1. La3PdAl3Si2 (space group P31m): DFT (r2SCAN) density of states within about 0.4 eV of the Fermi level 0.462 states/eV per atom
2. cotunnite (PbCl2) (space group Pnma), p-type transport: HSE06 with spin–orbit coupling highest power factor over relaxation time (300 K) 14 ×10¹⁰ W/(m K² s), highest power factor over relaxation time (600 K) 29 ×10¹⁰ W/(m K² s), highest power factor over relaxation time (900 K) 36 ×10¹⁰ W/(m K² s)
3. BaSr2Al2Sn2 (space group Immm): DFT (r2SCAN) resistivity times mean free path along worst axis 346 ×10⁻¹⁶ Ω m²
4. Gd3RuO7 (space group Cmc21): hybrid DFT (HSE06) calculated least direct gap 2.40 eV
5. PtPdGe2Si2 (space group R-3m): DFT (PBEsol) formation energy -0.3 eV/atom
6. BaFe2IrO6(O2) (space group P-1), (1 -1 0) slab, terminated by O over O: DFT (r2SCAN) outer atoms move out from slab middle (O) 0.15 Å
7. KAgMgCl6 (space group C2): r2SCAN+rVV10 shifted to the HSE06 gap onset of direct absorption at 10 per μm 1.42 eV, efficiency of an ideal solar cell 0.5 μm thick by direct absorption 27.4 %
8. Ba3Lu4O9 (space group R32): DFT (PBEsol) mean electron effective mass 0.48 m_e
9. CuGaTeS (space group Cc), (010) surface, ending in Ga over TeS, from the bulk band edges: DFT (r2SCAN) surface ionization energy 5.0 eV
10. SrIn2Se4 (space group I422): optB88-vdW hole mass (harmonic mean over directions) 0.714 m_e, shear modulus (Hill average) 16.68 GPa, Young's modulus (Hill average) 42.29 GPa, elastic constant C11 44.17 GPa, elastic constant C12 21.95 GPa
11. a-Ta0.95Al0.05O2.45: r2SCAN+rVV10 (remark: a learned potential made the glass) electronic dielectric constant 4.23, static dielectric constant 19.7
12. YTiC2 (space group P63/mmc): DFT (r2SCAN) (remark: metallic, and in good metals electrons carry most of the heat) bulk over shear modulus 1.41, longitudinal sound speed 8.17 km/s, transverse sound speed 4.93 km/s, mean sound speed 5.45 km/s, Debye temperature 692 K, minimum lattice thermal conductivity 1.8 W/(m K)
13. Ca2Ir4GeSi3 (space group P-4m2): DFT (r2SCAN) width of hyperbolic range 0.00 eV, mean interband ε2 from 800 to 2500 nm 37
14. Sc3Ir2Pt (space group P4/mmm): DFT (r2SCAN) interband ε2 (0.5 eV) 62, interband ε2 (0.75 eV) 61, interband ε2 (1 eV) 41, interband ε2 (1.25 eV) 31, interband ε2 (1.5 eV) 19, interband ε2 (2 eV) 9.6
15. Ba3MoN3 (space group P63/m): r2SCAN+rVV10 mean Bader basin volume (Ba) 29.3 Å³, mean Bader basin volume (Mo) 20.3 Å³, mean Bader basin volume (N) 18.4 Å³
16. Ba2ZrTiO6 (space group Fm-3m): DFT (PBEsol) shear modulus (Hill average) 105.1 GPa, Young's modulus (Hill average) 261.9 GPa, Poisson's ratio (Hill average) 0.246, longitudinal speed of sound in a polycrystal 7.056 km/s, transverse speed of sound in a polycrystal 4.096 km/s
17. MgB7 (space group Imma), p-type transport: r2SCAN with spin–orbit coupling Seebeck coefficient at 300 K (doping 1e+18 per cm³) 606 μV/K, Seebeck coefficient at 300 K (doping 1e+19 per cm³) 409 μV/K, Seebeck coefficient at 300 K (doping 1e+20 per cm³) 222 μV/K, Seebeck coefficient at 300 K (doping 1e+21 per cm³) 72 μV/K
18. rhombohedral KLaTe2(01-12) on tetragonal Zr3GeO8(101): r2SCAN+rVV10 shortest distance across 2.19 Å
19. C6H22B10Ge2 (space group P2/c): r2SCAN+rVV10 mean Bader basin volume (Ge) 15.3 Å³, mean Bader basin volume (B) 6.0 Å³, mean Bader basin volume (C) 12.6 Å³, mean Bader basin volume (H) 8.9 Å³
20. MgHg3Se4 (space group P-43m), I substituting for Se, 1 in 16: hybrid DFT (HSE06) (remark: doubtful: it includes the strain energy of another functional's geometry) substitution energy 0.7 eV
21. Sr2NiGa3 (space group Pmm2): DFT (r2SCAN) permittivity at 633 nm (ε1) -7.3, permittivity at 633 nm (ε2) 12
22. MgFeRh4Al2 (space group P4/mmm): DFT (r2SCAN) colour CIELAB (L*) 78, colour CIELAB (a*) 1, colour CIELAB (b*) 0.00, colour CIELAB (C*) 1
23. Ir2CuB2 (space group I4/mmm): DFT (r2SCAN) nearest neighbours (B–B) 2.05 Å, nearest neighbours (Ir–B) 2.13 Å, nearest neighbours (Ir–Cu) 2.63 Å
24. PdH2I8 (space group P-1): r2SCAN+rVV10 nearest neighbours (H–I) 1.66 Å, nearest neighbours (Pd–I) 2.63 Å
25. cubic RbF(100) on hexagonal Al5C3N(0001): r2SCAN+rVV10 work of separation 0.50 J/m², shortest distance across 1.92 Å, interface dipole -3.73 eV
26. ZrTa2Ga4 (space group I4/mmm): DFT (r2SCAN) resistivity from phonons at 300 K (in the basal plane) 38.08 μΩ cm, resistivity from phonons at 300 K (along c) 42.12 μΩ cm, electron-phonon coupling constant λ 0.211, electrons' mean free path at 300 K 10.52 nm
27. orthorhombic Al2W3O12: DFT (r2SCAN) elastic constant (C44) 52.5 GPa, elastic constant (C55) 35.4 GPa, elastic constant (C66) 31.7 GPa
28. CaMnIrP2 (space group I-4m2): DFT (r2SCAN) mean spins with what they induce (Mn) 3.48 μB
29. Ti2Mo2Ru (space group I4/mmm), -1.2% uniaxial strain along [100]: DFT (PBEsol) volume 15 Å³/atom
30. U2SiO8·2H2O (space group Fddd): r2SCAN shifted to the HSE06 gap refractive index at long wavelengths 1.76, electronic permittivity 3.10, refractive index at 589 nm 1.80, birefringence at long wavelengths 0.155, birefringence at 589 nm 0.155, Abbe number 28
31. TiMo6 (space group R-3m): DFT (r2SCAN) mean Bader basin volume (Ti) 9.9 Å³, mean Bader basin volume (Mo) 16.6 Å³
32. ordered Ta5Mo0.5W0.5 (space group C2/m): DFT-LDA density of states within about 0.4 eV of the Fermi level 1.135 states/eV per atom